First-principles data

ScAgSSe (space group R3m) was studied in GAM, where its unit cell volume (hexagonal axes, 12 atoms) equals 286.7 Å³ and its volume per atom equals 23.89 Å³.
Within rev-vdW-DF2, copper peroxide (CuO2) (space group I4_1/amd) is found to have a unit cell volume of 130.3 Å³ and a number of atoms in the cell of 12.
Ni3Cu intermetallic (space group Imm2) was studied in DFT (r2SCAN), where its unit cell volume equals 85.81 Å³, its number of atoms in the cell equals 8 and its volume per atom equals 10.73 Å³.
Within rVV10, OsIrS4 (osmium iridium sulfide) (space group P2/m) is found to have a unit cell volume of 110.0 Å³ and a number of formula units Z of 1.
Mn14FeAl intermetallic (space group Amm2) was studied in SevenNet-0 (machine-learned potential), where its unit cell volume equals 352.0 Å³, its number of formula units Z equals 2 and its volume per atom equals 11.00 Å³.
Within r2SCAN+D4, MgCd2ZnS4 (space group Pm) is found to have a unit cell volume of 183.6 Å³ and a number of atoms in the cell of 8.
Within DFT-PBE, AuAsO4 (space group C2/c) is found to have a unit cell volume (Z = 4) of 399.8 Å³ and a volume per atom of 16.66 Å³.
CdAlSbTe (space group P3m1) was studied in DFT (r2SCAN), where its unit cell volume equals 128.0 Å³ and its number of atoms in the cell equals 4.
Within MACE-MPA-0 (machine-learned potential), indium disilicate (In2Si2O7) (space group C2/m) is found to have a unit cell volume of 273.7 Å³, a number of atoms in the cell of 22 and a volume per atom of 12.44 Å³.
Within DFT-PBEsol, CaZn2 intermetallic (space group Imma) is found to have a unit cell volume of 241.2 Å³, a number of atoms in the cell of 12 and a volume per atom of 20.10 Å³.
Rb2CaZnH6 (rubidium calcium zinc hydride) (space group Fm-3m) was studied in DFT (r2SCAN), where its unit cell volume (Z = 4) equals 589.2 Å³.
Within DFT (r2SCAN), Ti3Co20B6 (space group Fm-3m) is found to have a unit cell volume (116 atoms) of 1144 Å³.
ZrTeS4 (space group C2/m) was studied in PET-MAD-S 1.6+D3(BJ) (machine-learned potential), where its unit cell volume (Z = 2) equals 284.6 Å³.
Ir2RhSe8 (space group P-1) was studied in DFT (r2SCAN), where its unit cell volume equals 218.2 Å³ and its number of formula units Z equals 1.
Cu2NiSn (space group Fm-3m) was studied in DFT-PBE, where its unit cell volume equals 224.9 Å³, its number of formula units Z equals 4 and its volume per atom equals 14.05 Å³.
Au4Ga intermetallic (space group I-42m) was studied in PET-OMat-S (machine-learned potential), where its unit cell volume (10 atoms) equals 192.9 Å³ and its volume per atom equals 19.29 Å³.
Within MEAM (force field), manganese (Mn) (space group R-3m) is found to have a unit cell volume (hexagonal axes) of 112.4 Å³ and a number of atoms in the cell of 9.
NbTiC (space group P4/nmm) was studied in PET-MAD-S 1.6 (machine-learned potential), where its unit cell volume (Z = 2) equals 80.65 Å³ and its volume per atom equals 13.44 Å³.
SrIn4 intermetallic (space group I4/mmm) was studied in DFT-PBEsol, where its unit cell volume (10 atoms) equals 284.5 Å³ and its volume per atom equals 28.45 Å³.
HfZrS3O (space group Amm2) was studied in SevenNet-l3i5 (machine-learned potential), where its unit cell volume (12 atoms) equals 238.6 Å³.
K2ScNpSe4 (potassium scandium neptunium selenide) (space group P2/m) was studied in r2SCAN+rVV10, where its unit cell volume (8 atoms) equals 224.2 Å³ and its volume per atom equals 28.03 Å³.
Zr2Al4C5 (zirconium aluminum carbide) (space group R-3m) was studied in DFT (r2SCAN), where its unit cell volume (hexagonal axes, Z = 3) equals 396.7 Å³.
AlOCl (space group Pmmn) was studied in DFT (r2SCAN), where its unit cell volume equals 92.34 Å³ and its number of formula units Z equals 2.
Sn4SSeTe2 (space group R3m) was studied in DFT (r2SCAN), where its unit cell volume (hexagonal axes) equals 708.3 Å³, its number of formula units Z equals 3 and its volume per atom equals 29.51 Å³.
Within DFT (r2SCAN), Sr2Ca4Te5Se (space group C2/m) is found to have a unit cell volume of 793.4 Å³, a number of atoms in the cell of 24 and a volume per atom of 33.06 Å³.
Within DFT-PBEsol, NbPdSi (niobium palladium silicide) (space group Imma) is found to have a unit cell volume of 175.0 Å³ and a number of formula units Z of 4.
Tl3VSe4 (thallium vanadium selenide) (space group I-43m) was studied in DFT-PBE, where its unit cell volume equals 494.6 Å³, its number of atoms in the cell equals 16 and its volume per atom equals 30.91 Å³.
LaPtPO (space group C2/c) was studied in r2SCAN+rVV10, where its unit cell volume (Z = 8) equals 556.5 Å³ and its volume per atom equals 17.39 Å³.
Within DFT (r2SCAN), Y2SH4 (space group R-3m) is found to have a unit cell volume (hexagonal axes) of 249.9 Å³, a number of atoms in the cell of 21 and a volume per atom of 11.90 Å³.
Hf3ZrC2 (hafnium zirconium carbide) (space group R-3m) was studied in DFT (r2SCAN), where its unit cell volume (hexagonal axes) equals 596.5 Å³ and its number of formula units Z equals 6.
Sc6AsSe2S3 (space group C2/m) was studied in DFT (r2SCAN), where its unit cell volume (Z = 2) equals 456.5 Å³.
zinc sulphide (ZnS) (space group P6_222) was studied in r2SCAN+rVV10, where its unit cell volume equals 105.3 Å³, its number of formula units Z equals 3 and its volume per atom equals 17.54 Å³.